First-principles data

Formula & Symmetry & Case & Method & Remark & Result \\
\hline
Ni2B3 & P63/mmc & - & DFT-LDA & - & DOS within ~0.2 eV of EF 0.392 states/eV per atom \\
YPd2As2 & P-3m1 & - & PET-OMat-S (machine-learned potential) & - & mean atomic volume 20 Å³/atom \\
pyrite platinum dinitride & - & p-type transport & r2SCAN with spin–orbit coupling & - & maximum S²σ/τ at 300 K for abs(S) ≥ 100 μV/K 21 ×10¹⁰ W/(m K² s) \\
Al(111)/rhombohedral MoS2(0001) interface & - & - & r2SCAN+rVV10 & this method failed a lab check: work of separation & work per unit area to separate the interface into two free surfaces 0.480 J/m2 \\
Zn2RuHf3 & P4/mmm & (110) slab, d_slab = 6.9 Å & N12 & - & DOS within ~0.2 eV of EF 1.029 states/eV per atom \\
Hf3RuCu2 & P4/mmm & - & r²SCAN & - & compression modulus 159 GPa \\
aluminum orthotantalate & P2/c & - & HSE & - & calculated Eg (direct) 5.56 eV \\
RuSiP3O11 & R-3c & - & r²SCAN & - & magnetic moment per atom 0.0 μB per atom \\
Sn12Co4Ca & Im-3 & - & r²SCAN & - & magnitude of ms(Co) with SOC 0.75 μ_B \\
ferroelectric caesium dihydrogen arsenate & - & - & r²SCAN & - & maximum polar LO phonon wavenumber 2663 cm^-1 \\
Al2BaSe2S2 & Cccm & - & r2SCAN+rVV10 & - & maximum phonon frequency 493 cm^-1; ⟨ωph⟩ 214 cm^-1; Debye temperature from the mean phonon frequency 411 K; largest phonon DOS gap 49 cm^-1; zero-point vibrational energy (ZPVE) 39.8 meV atom⁻¹; specific heat cv at 298 K 0.377 kJ/(kg K) \\
Al5N3As2 & C2 & - & SCAN & doubtful: it includes the strain energy of another functional's geometry & ΔHf -0.9 eV per atom \\
ZnAu2Mg2 & Immm & - & r²SCAN & - & reflectance trough wavelength 590 nm; reflectivity at the dip 64 % \\
AgAc2CsS4 & Cmcm & - & r2SCAN+rVV10 & - & ΔHf -1.9 eV per atom \\
RhTa6Zr2 & Immm & - & r²SCAN & - & average distance from Ta to its 14 nearest neighbors 3.065 angstrom \\
NdAlO3(11-20)/ZnTe(110) heterojunction & - & - & r2SCAN+rVV10 with HSE06 band edges & 4f levels left out & VBO (NdAlO3 relative to ZnTe) -3.16 eV; CBO (NdAlO3 relative to ZnTe) 0.482 eV \\
film of TiAl(101) on Ta-terminated Ta2AlC(0001) & - & - & r2SCAN+rVV10 & - & interfacial distance 2.38 angstrom \\
CuCaP & P63/mmc & Sm_Ca, at the chemical potential limit most favorable to the defect & r2SCAN with HSE06 band edges & - & formation energy (charge +1, Fermi level at VBM) 0.56 eV; formation energy (charge 0, Fermi level at VBM) 0.82 eV \\
Y4Rh3Pd & P4/mmm & - & r²SCAN & - & DOS(EF) 0.53 per eV per atom \\
Al4ZnCo3 & P4/mmm & - & r²SCAN & - & product of resistivity and electron mean free path along the least favourable axis 70.9 ×10⁻¹⁶ Ω m² \\
CdPb3Te4 & C2/m & - & r²SCAN & - & calculated energy gap 0.6 eV \\
Na9ScMo6O24 & R-3 & (11-20) surface & r²SCAN & - & surface ionisation energy 7.0 eV \\
Ni2HfAs & P63/mmc & - & r²SCAN & metallic, and in good metals electrons carry most of the heat & K/μ 2.49; longitudinal sound velocity 5.03 km s⁻¹; shear wave velocity 2.57 km s⁻¹; average sound velocity 2.88 km s⁻¹; θD 356 K; theoretical minimum κL 0.97 W/(m·K) \\
SrRuRhGe2 & I-4m2 & - & r²SCAN & - & ΔHf -0.7 eV per atom \\